Calculated properties

We ran r2SCAN+rVV10 on PaSe4Y (#12) and found that its electron effective mass along b is 2.9 m_0 and its electron effective mass at 2° from the c axis is 7.9 m_0.
We ran r2SCAN on Bi2O3 (#43) and found that its me* along a is 0.90 m_0, its electron effective mass along b is 0.95 m_0 and its electron effective mass along c is 1.6 m_0.
We ran r2SCAN+rVV10 on ClInS4Sb2 (#12) and found that its electron effective mass along b is 0.19 m_0, its electron effective mass along a direction 4° from [100] is 0.96 m_0 and its electron effective mass along a direction 4° from the reciprocal axis c* is 2.2 m_0.
We ran r2SCAN+rVV10 on AsCl2F6 (#12) and found that its me* along a is 6.7 m_0 and its electron effective mass along b is 8.9 m_0.